DFT results

r²SCAN+U, quasi-harmonic to first order, at constant pressure, with the electrons' part, if any predicts that MnInO3 (P63cm) has a heat capacity at constant pressure at 300 K by r2SCAN+U of 98.5 J/(mol K).
r²SCAN+U, quasi-harmonic to first order, at constant pressure, with the electrons' part, if any gives Ti$_3$V$_2$O$_9$ (No. 15) a heat capacity at constant pressure at 300 K by r2SCAN+U of 263 J/(mol K).
r²SCAN+U, quasi-harmonic to first order, at constant pressure, with the electrons' part, if any gives WMnMg₂O₆ (R3, rhombohedral) a heat capacity at constant pressure at 300 K by r2SCAN+U of 191 J/(mol K).
r²SCAN+U, quasi-harmonic to first order, at constant pressure, with the electrons' part, if any predicts that Sr$_{10}$Fe$_{10}$O$_{29}$ (No. 47) has a heat capacity at constant pressure at 300 K by r2SCAN+U of 1063 J/(mol K).